Calculated properties

At the PBEsol level, As$_3$SiTi$_2$ (P-4m2) shows a ratio of the resistivity along the least conductive direction to that along the most conductive of 5.80, a ρ$_{ph}$(300 K) along the most conductive axis of 22.83 μΩ·cm, a line resistivity at 8 nm linewidth and 300 K (square cross-section) of 42.4 μΩ·cm, a Drude transport lifetime τ$_{tr}$ at T = 300 K of 12.9 fs, a plasma frequency (PBEsol) of 3.46 eV and a ρ$_{ph}$(77 K) from Ziman's resistivity formula of 4.03 μΩ·cm.